First-principles data

crystal	symmetry	system	theory	remark	result
Hf2La2O5Te2	I4/mmm	for T = 300 K	r²SCAN+rVV10	-	frequency below which phonons contribute 50% of κL in 100 nm grains 73 cm-1; frequency below which phonons contribute 90% of κL in 100 nm grains 292 cm-1
Prussian blue analogue CdPdC6N6	-	-	r²SCAN + spin-orbit coupling	-	spin-splitting energy ΔE (VB) 0.00 meV; valence-band spin-splitting constant 0.00 eV Å; spin-splitting energy ΔE (CB) 0.00 meV; conduction-band spin-splitting coefficient α 0.00 eV Å
AgNaCl6	R-3	-	r2SCAN meta-GGA	-	formation energy per atom -0.52 eV per atom
In2Se3	Imm2	hole carriers	r²SCAN + spin-orbit coupling	The undoped crystal's own electrons and holes change the coefficient by 10 μV/K or more up to 10¹⁸ per cm³ at 600 K and up to 10¹⁹ at 900 K, and the second set's often at heavier doping and lower temperature too. Those values, of which some even have their sign reversed, hang on the gap, and on giving electrons and holes the same relaxation time. r2SCAN usually makes a gap too narrow. HSE06 gives these bands a gap of 1.14 eV	absolute Seebeck coefficient S(T = 600 K) at doping level N = 1e+18 cm⁻³ 629 uV/K; absolute Seebeck coefficient S(T = 600 K) at doping level N = 1e+19 cm⁻³ 446 uV/K; absolute Seebeck coefficient S(T = 600 K) at doping level N = 1e+20 cm⁻³ 249 uV/K; absolute Seebeck coefficient S(T = 600 K) at doping level N = 1e+21 cm⁻³ 72 uV/K
Hf2SeTe3	Pm	isolated sheet, layer count 3	rVV10	-	cleavage energy 0.42 J m⁻²
Cd2CuTi2Zr	I4/mmm	with the lattice vectors of ZrTi2CuIn2	r2SCAN meta-GGA	-	softest optical mode frequency at q = 0 (negative if unstable) 57.74 cm-1
Mg4Sb2N	I4/mmm	-	HSE06 hybrid DFT	-	mean atomic volume 19.2 Å³/atom
Ga2Zn3CdAg2S8	P1	under an applied pressure of 6 GPa	DFT (PBEsol)	-	harmonic average of the effective mass of holes over crystal directions 0.454 m0
polar orthorhombic HfO2	Pca2_1	titanium-oxygen pair (Ti_Hf–O_i)	PBE0	-	pair binding energy (positive means attraction) for Ti_Hf^0 + O_i^0 -> (Ti_Hf-O_i)^0 0.36 eV; pair binding energy (positive means attraction) for Ti_Hf^0 + O_i^-2 -> (Ti_Hf-O_i)^-2 0.22 eV; pair binding energy (positive means attraction) for Ti_Hf^-1 + O_i^-2 -> (Ti_Hf-O_i)^-3 -0.10 eV; pair binding energy (positive means attraction) for Ti_Hf^-2 + O_i^-2 -> (Ti_Hf-O_i)^-4 -0.37 eV
NaFrF2	P4/nmm	-	r²SCAN shifted to the HSE06 gap	-	long-wavelength refractive index 1.52; optical dielectric constant 2.31; real part of the complex refractive index at 589 nm 1.53; Δn (long-wavelength limit) 0.007; birefringence at 589 nm 0.008; V-number 74
C9H14BrN	P2_1	-	r²SCAN+rVV10	-	Br NQCC (absolute value) 42.7 MHz; highest zero-field quadrupole resonance frequency of the Br nuclei 22.6 MHz
Ru2La2Si2C	C2/m	-	r2SCAN meta-GGA	-	Vzz(La) 5.14 ×10²¹ V/m²; ηQ(La) 0.50; La NQCC (absolute value) 25.6 MHz; highest zero-field quadrupole resonance frequency of the La nuclei 5.35 MHz; Vzz(Ru) -2.78 ×10²¹ V/m²; ηQ(Ru) 0.38
La4NBrCl4	C2/m	-	r²SCAN+rVV10	-	average partial charge on lanthanum by Bader partitioning 1.46 e; average partial charge on nitrogen by Bader partitioning -1.91 e; average partial charge on bromine by Bader partitioning -0.78 e; average partial charge on chlorine by Bader partitioning -0.79 e
SnSb3Te6	-	Cl substituting for Te (site 3 of 6) in a sheet, 1 in 12	DFT (PBEsol)	-	density of states within about 0.4 eV of the Fermi energy 0.314 states/eV per atom
La4O4BrCl3	P4mm	-	r²SCAN shifted to the HSE06 gap	-	lowest photon energy with direct absorption coefficient α_dir ≥ 1 μm⁻¹ 6.27 eV; theoretical optical absorption onset relative to Eg 0.72 eV; lowest photon energy with direct absorption coefficient α_dir ≥ 10 μm⁻¹ 6.57 eV; direct-transition absorption coefficient α(589 nm) 0.00 per μm; maximum theoretical PV efficiency for a 0.5-micrometer-thick absorber (direct absorption only) 0.0 %
perovskite MnHoO3	-	for T = 600 K	r²SCAN+U	-	phonon thermal conductivity along the a axis 2.5 W/(m·K); lattice thermal conductivity along the b axis 3.3 W/(m·K); lattice thermal conductivity along the c axis 2.8 W/(m·K)
BaIrIn4	Pmma	-	HSE06 + spin-orbit coupling	-	Seebeck coefficient Sc of the undoped material at 300 K 2 uV/K; Seebeck coefficient Sc of the undoped material at 600 K 6 uV/K; Seebeck coefficient Sc of the undoped material at 900 K 10 uV/K
AlNi4Y	Cmmm	-	r2SCAN meta-GGA	-	interband part of Im ε(ω) at a photon energy of 3 eV 10; interband part of Im ε(ω) at a photon energy of 5 eV 6.2
TaNbCo2SiGe	I-4	-	DFT (PBEsol)	-	bulk modulus K 208 GPa
AlCu4	I4/m	-	r2SCAN meta-GGA	-	Cu 3d partial density of states at the Fermi level per eV per Cu atom 0.087; Al 3p partial density of states at the Fermi level per eV per Al atom 0.40
Pt2HfSe4Te2	Cm	+2% (001) biaxial strain	SCAN+rVV10	doubtful: so small a gap may close between the k-points	theoretical energy gap 0.02 eV
C14H15BrN2O2	C2	-	r²SCAN+rVV10	-	energy above the ground-state hull 216 meV per atom; E_coh 4.86 eV per atom; crystallographic density Dx 1.64 g/cc
interface of LaScO3 with PbSn0.5Ti0.5O3 grown on PbSn0.5Ti0.5O3(001)	-	-	a dielectric-dependent hybrid + spin-orbit coupling	-	band offset VBM(first layer) − VBM(second layer) -0.759 eV; theoretical bandgap of the first layer 6.192 eV; theoretical bandgap of the second layer 3.298 eV
InBa3Se4Br	I4/mcm	vacant bromine site (VBr), at the defect's most favorable μ limit	r²SCAN+rVV10 with HSE06 band edges	-	ΔHf (EF = E_VBM + Eg/2) 0.67 eV
C10H4F2O2S	Pnma	at 1.5 GPa	HSE06+D3	-	theoretical direct band gap 4.574 eV; harmonic average of the effective mass of holes over crystal directions 6.658 m0
Pt13Cr3	Amm2	-	HISS	not the ground state	density of states within about 0.4 eV of the Fermi energy 0.573 states/eV per atom; spin polarization ratio near the Fermi energy 16.49 %; maximum site-projected spin moment 3.437 μ_B
Cu7BaK3S6	C2/m	-	r2SCAN meta-GGA	-	elastic shear modulus 21.9 GPa; Young's modulus 55.8 GPa; Poisson's ratio ν 0.27; crystallographic density Dx 4.08 g/cc; inverse volume compressibility 40.5 GPa; universal elastic anisotropy index 0.54
VNb2O6(110)	P4_2/mnm	outermost layer 3 O, subsurface Nb4V2O6, from the bulk band edges	r2SCAN meta-GGA	-	surface electron affinity χ 4.32 eV
AlGa4P5	R3m	+0.8% (0001) biaxial strain	r2SCAN meta-GGA	-	unit cell dimension a 3.885 Å; c lattice constant 47.08 Å; crystallographic density Dx 3.731 g/cc; average nearest-neighbour interatomic distance 2.363 Å; minimum first-shell distance around Al 2.366 Å; maximum first-shell Al–neighbour separation r_max 2.372 Å
HgCdTe2	I-42d	-	r²SCAN + spin-orbit coupling	The undoped crystal's own electrons and holes change the coefficient by 10 μV/K or more up to 10¹⁸ per cm³ at 300 K, up to 10¹⁹ at 600 K and up to 10¹⁹ at 900 K, and the second set's often at heavier doping and lower temperature too. Those values, of which some even have their sign reversed, hang on the gap, and on giving electrons and holes the same relaxation time. r2SCAN usually makes a gap too narrow. HSE06 gives these bands a gap of 0.48 eV	undoped a-axis Seebeck coefficient at 300 K -169 uV/K; undoped a-axis Seebeck coefficient at 600 K -107 uV/K; undoped a-axis Seebeck coefficient at 900 K -87 uV/K; Seebeck coefficient Sc of the undoped material at 300 K -168 uV/K; Seebeck coefficient Sc of the undoped material at 600 K -107 uV/K; Seebeck coefficient Sc of the undoped material at 900 K -86 uV/K
YBr4	C2/m	-	r²SCAN+rVV10	-	mh* (DOS) 13 m0; effective valence band density of states (300 K) 1.1e+21 per cm³; ΔE(VB1–VB2) 0.03 eV
AlIn4Sb5(100)	I-4m2	slab thickness = 6.9 Å	HSE06 hybrid DFT	-	surface formation energy 0.48 J m⁻²